| compound | space group | case | theory | lowest optical phonon at Γ (negative if imaginary) by PBEsol [cm⁻¹] | highest phonon at Γ without the LO shift by PBEsol [cm⁻¹] | lowest phonon among the waves that double the cell (negative if imaginary) by PBEsol [cm⁻¹] | most imaginary phonon (negative, or 0 if there is none) by PBEsol [cm⁻¹] | top of the phonon spectrum by PBEsol [cm⁻¹] | mean phonon frequency by PBEsol [cm⁻¹] |
|---|---|---|---|---|---|---|---|---|---|
| MgSnO$_{2}$F$_{2}$ | Pmma | element: Sn | PBEsol, harmonic | 54 | 753 | 23 | 0 | 754 | 335 |